[r²SCAN+rVV10] Ag₃AlP₂ (I4̄2d, no. 122): net moment = 0.00 μB/formula unit
[DFT (PBEsol)] K₄CoP₂ (R3̄m, no. 166) (remark: another spin order may be lower): net moment = 2.06 μB/formula unit
[r²SCAN+rVV10] SrMg₂N₂ (P6₃/mmc, no. 194): net moment = 0.00 μB/formula unit
[r2SCAN meta-GGA] Pa2Re3Al9 (Cmcm): net moment = 0.00 μB/formula unit
[HSE06 hybrid DFT] Ca₃SiO (P6₃/mmc, no. 194): net moment = 0.00 μB/formula unit
[r2SCAN meta-GGA] Ta₂Ru₆B (Fm3̄m, no. 225): net moment = 0.00 μB/formula unit
[r²SCAN+rVV10] Cu(IO₃)₂ (copper iodate) (P2₁/m, no. 11): net moment = 1.00 μB/formula unit
[r2SCAN meta-GGA] Co₂Ge₃ (C2/c, no. 15) (remark: the magnetic order is undecided): net moment = 0.14 μB/formula unit
[r2SCAN meta-GGA] HfTi₃C₄ (Cmmm, no. 65): net moment = 0.00 μB/formula unit
[HSE06 hybrid DFT] LiAlSe₂ (lithium aluminum selenide) (Pna2₁, no. 33): net moment = 0.00 μB/formula unit
[r²SCAN+U+rVV10] KCaNiCl₆ (C2, no. 5): net moment = 0.00 μB/formula unit
[r2SCAN meta-GGA] DyCu₃B₂ (P6/mmm, no. 191) (remark: another spin order may be lower): net moment = 5.27 μB/formula unit
[DFT (PBEsol)] GdPt2 (Fd-3m): net moment = 0.00 μB/formula unit
[r2SCAN meta-GGA] Fe₇CoAl₂Si₆ (R3̄m, no. 166): net moment = 0.00 μB/formula unit
[r2SCAN meta-GGA] CaGaGe (P6̄m2, no. 187): net moment = 0.00 μB/formula unit
[r²SCAN+rVV10] CsCoP (P4/nmm, no. 129) (remark: the magnetic order is undecided): net moment = 0.37 μB/formula unit
[r²SCAN+rVV10] YCu₅S₄ (Pna2₁, no. 33): net moment = 0.00 μB/formula unit
[r²SCAN+rVV10] Ba₃Cu₂Si₄ (P6̄2m, no. 189): net moment = 0.00 μB/formula unit
[r2SCAN meta-GGA] Zr2GeN (P63/mmc): net moment = 0.00 μB/formula unit
[r2SCAN meta-GGA] RbAc₂CuTeSe₃ (Cc, no. 9): net moment = 0.00 μB/formula unit
[r2SCAN meta-GGA] Ca₃BiO₆ (R3̄, no. 148): net moment = 1.0 μB/formula unit
[r2SCAN meta-GGA] VCrGaC (P6̄m2, no. 187): net moment = 0.00 μB/formula unit
[DFT (PBE)] CoZnGe₄ (I4/mcm, no. 140): net moment = 0.00 μB/formula unit
[SCAN] monoclinic tungsten dioxide: net moment = 0.00 μB/formula unit